First-principles data

With r²SCAN, we obtain for the K-Pb compound KPb [I4_1/acd] an average volume of potassium atoms by Bader partitioning of 26.7 Å³ and an average volume of lead atoms by Bader partitioning of 53.5 Å³.
Calculations on the lead lanthanum bismuth oxide Pb4La3BiO14 [C2] with r²SCAN yield an average volume of lead atoms by Bader partitioning of 14.3 Å³, an average volume of lanthanum atoms by Bader partitioning of 18.6 Å³, an average volume of bismuth atoms by Bader partitioning of 18.7 Å³ and an average volume of oxygen atoms by Bader partitioning of 14.4 Å³.
Calculations on the Tm-Pt compound Tm3Pt4 [R-3] with r²SCAN yield an average volume of thulium atoms by Bader partitioning of 13.8 Å³ and an average volume of platinum atoms by Bader partitioning of 23.8 Å³.
With r²SCAN, we obtain for the gadolinium tantalum oxide Gd3TaO7 [Pnma] an average volume of gadolinium atoms by Bader partitioning of 14.7 Å³, an average volume of tantalum atoms by Bader partitioning of 8.9 Å³ and an average volume of oxygen atoms by Bader partitioning of 14.0 Å³.
Calculations on C [Immm] with r2SCAN+rVV10 yield an average volume of carbon atoms by Bader partitioning of 9.6 Å³.
With r²SCAN, we obtain for the strontium palladium phosphide Sr2Pd12P7 [P-3] an average volume of strontium atoms by Bader partitioning of 16.6 Å³, an average volume of palladium atoms by Bader partitioning of 16.3 Å³ and an average volume of phosphorus atoms by Bader partitioning of 15.5 Å³.
With r²SCAN, we obtain for the rubidium cerium tungsten oxide Rb2CeW3O12 [R-3m] an average volume of rubidium atoms by Bader partitioning of 30.7 Å³, an average volume of cerium atoms by Bader partitioning of 15.7 Å³, an average volume of tungsten atoms by Bader partitioning of 8.6 Å³ and an average volume of oxygen atoms by Bader partitioning of 15.8 Å³.
With r2SCAN+rVV10, we obtain for ZrTiBi4 [I422] an average volume of zirconium atoms by Bader partitioning of 16.5 Å³, an average volume of titanium atoms by Bader partitioning of 13.5 Å³ and an average volume of bismuth atoms by Bader partitioning of 30.2 Å³.
With r²SCAN, we obtain for the V-Pt-Ga compound V12Pt3Ga [Pmmm] an average volume of vanadium atoms by Bader partitioning of 11.2 Å³, an average volume of platinum atoms by Bader partitioning of 22.5 Å³ and an average volume of gallium atoms by Bader partitioning of 17.4 Å³.
With r2SCAN+rVV10, we obtain for Ba10Sb4O3 [I4/mmm] an average volume of barium atoms by Bader partitioning of 28.8 Å³, an average volume of antimony atoms by Bader partitioning of 56.3 Å³ and an average volume of oxygen atoms by Bader partitioning of 15.9 Å³.
With r2SCAN+rVV10, we obtain for the bismuth antimonide Bi9Sb [Cm] an average volume of bismuth atoms by Bader partitioning of 35.2 Å³ and an average volume of antimony atoms by Bader partitioning of 34.7 Å³.
Calculations on the ytterbium zirconium fluoride YbZr2F11 [Ibam] with r²SCAN yield an average volume of ytterbium atoms by Bader partitioning of 11.7 Å³, an average volume of zirconium atoms by Bader partitioning of 9.7 Å³ and an average volume of fluorine atoms by Bader partitioning of 14.4 Å³.
Calculations on Na4P4O8N4H4·2H2O [C2/c] with r²SCAN yield an average volume of sodium atoms by Bader partitioning of 8.8 Å³, an average volume of phosphorus atoms by Bader partitioning of 3.1 Å³, an average volume of oxygen atoms by Bader partitioning of 18.4 Å³, an average volume of nitrogen atoms by Bader partitioning of 16.4 Å³ and an average volume of hydrogen atoms by Bader partitioning of 2.4 Å³.
With r2SCAN+rVV10, we obtain for Y6AsTe2Se3 [C2/m] an average volume of yttrium atoms by Bader partitioning of 16.5 Å³, an average volume of arsenic atoms by Bader partitioning of 33.7 Å³, an average volume of tellurium atoms by Bader partitioning of 39.3 Å³ and an average volume of selenium atoms by Bader partitioning of 31.9 Å³.
Calculations on the calcium gadolinium nickel phosphide CaGdNi2P2 [P6_3/mmc] with r²SCAN yield an average volume of calcium atoms by Bader partitioning of 13.2 Å³, an average volume of gadolinium atoms by Bader partitioning of 16.4 Å³, an average volume of nickel atoms by Bader partitioning of 15.6 Å³ and an average volume of phosphorus atoms by Bader partitioning of 22.1 Å³.
With r2SCAN+rVV10, we obtain for the lanthanum bismuth selenide LaBiSe3 [P2_1/m] an average volume of lanthanum atoms by Bader partitioning of 22.0 Å³, an average volume of bismuth atoms by Bader partitioning of 24.2 Å³ and an average volume of selenium atoms by Bader partitioning of 32.9 Å³.
Calculations on Ba2CuIn3 [Cm] with r²SCAN yield an average volume of barium atoms by Bader partitioning of 29.5 Å³, an average volume of copper atoms by Bader partitioning of 23.9 Å³ and an average volume of indium atoms by Bader partitioning of 32.7 Å³.
With r²SCAN, we obtain for Cd2UOsO8 [Cmmm] an average volume of cadmium atoms by Bader partitioning of 13.9 Å³, an average volume of uranium atoms by Bader partitioning of 14.7 Å³, an average volume of osmium atoms by Bader partitioning of 10.5 Å³ and an average volume of oxygen atoms by Bader partitioning of 13.5 Å³.
Calculations on the lithium cobalt oxide LiCo2O4 [P2/m] with r2SCAN+U yield an average volume of lithium atoms by Bader partitioning of 3.0 Å³, an average volume of cobalt atoms by Bader partitioning of 6.9 Å³ and an average volume of oxygen atoms by Bader partitioning of 12.0 Å³.
With r²SCAN, we obtain for Pd8B2As [C2/m] an average volume of palladium atoms by Bader partitioning of 15.2 Å³, an average volume of boron atoms by Bader partitioning of 6.8 Å³ and an average volume of arsenic atoms by Bader partitioning of 14.8 Å³.
Calculations on the rubidium thorium molybdenum oxide Rb2ThMo3O12 [C2/c] with r²SCAN yield an average volume of rubidium atoms by Bader partitioning of 25.9 Å³, an average volume of thorium atoms by Bader partitioning of 17.1 Å³, an average volume of molybdenum atoms by Bader partitioning of 10.3 Å³ and an average volume of oxygen atoms by Bader partitioning of 16.4 Å³.
With r2SCAN+rVV10, we obtain for C8H20N14Ni [P-1] an average volume of nickel atoms by Bader partitioning of 9.3 Å³, an average volume of carbon atoms by Bader partitioning of 7.2 Å³, an average volume of nitrogen atoms by Bader partitioning of 12.5 Å³ and an average volume of hydrogen atoms by Bader partitioning of 5.0 Å³.
Calculations on Sn5Po6 [C2/m] with r2SCAN+rVV10 yield an average volume of tin atoms by Bader partitioning of 26.7 Å³ and an average volume of polonium atoms by Bader partitioning of 40.4 Å³.
Calculations on C8H40N4O16P4 [P2_1/c] with r2SCAN+rVV10 yield an average volume of carbon atoms by Bader partitioning of 9.7 Å³, an average volume of hydrogen atoms by Bader partitioning of 4.4 Å³, an average volume of phosphorus atoms by Bader partitioning of 2.8 Å³, an average volume of oxygen atoms by Bader partitioning of 16.8 Å³ and an average volume of nitrogen atoms by Bader partitioning of 10.7 Å³.
Calculations on Ag2ZnSbS4 [I-4] with r²SCAN yield an average volume of silver atoms by Bader partitioning of 22.3 Å³, an average volume of zinc atoms by Bader partitioning of 13.5 Å³, an average volume of antimony atoms by Bader partitioning of 23.2 Å³ and an average volume of sulfur atoms by Bader partitioning of 27.0 Å³.
Calculations on the Hf-Pd-Au compound HfPdAu6 [C2/m] with r²SCAN yield an average volume of hafnium atoms by Bader partitioning of 12.5 Å³, an average volume of palladium atoms by Bader partitioning of 15.9 Å³ and an average volume of gold atoms by Bader partitioning of 18.5 Å³.
With r²SCAN, we obtain for the radium cerium europium oxide RaCe2EuO6 [Pmc2_1] an average volume of radium atoms by Bader partitioning of 27.3 Å³, an average volume of cerium atoms by Bader partitioning of 15.9 Å³, an average volume of europium atoms by Bader partitioning of 17.6 Å³ and an average volume of oxygen atoms by Bader partitioning of 15.0 Å³.
With r2SCAN+rVV10, we obtain for Ta3SiTe6 [Pnma] an average volume of tantalum atoms by Bader partitioning of 15.3 Å³, an average volume of silicon atoms by Bader partitioning of 15.8 Å³ and an average volume of tellurium atoms by Bader partitioning of 33.1 Å³.
Calculations on the chromium selenide Cr2Se3 [P-1] with r²SCAN yield an average volume of chromium atoms by Bader partitioning of 10.7 Å³ and an average volume of selenium atoms by Bader partitioning of 26.8 Å³.
With r2SCAN+U, we obtain for MgCo3P8O24 [C2] an average volume of magnesium atoms by Bader partitioning of 4.7 Å³, an average volume of cobalt atoms by Bader partitioning of 9.1 Å³, an average volume of phosphorus atoms by Bader partitioning of 2.8 Å³ and an average volume of oxygen atoms by Bader partitioning of 15.5 Å³.
Calculations on the silver tin telluride AgSn3Te4 [P2/c] with r2SCAN+rVV10 yield an average volume of silver atoms by Bader partitioning of 21.3 Å³, an average volume of tin atoms by Bader partitioning of 24.5 Å³ and an average volume of tellurium atoms by Bader partitioning of 35.0 Å³.
With r²SCAN, we obtain for the Sc-Ru-Al compound Sc5RuAl2 [Pbam] an average volume of scandium atoms by Bader partitioning of 13.0 Å³, an average volume of ruthenium atoms by Bader partitioning of 34.2 Å³ and an average volume of aluminum atoms by Bader partitioning of 30.7 Å³.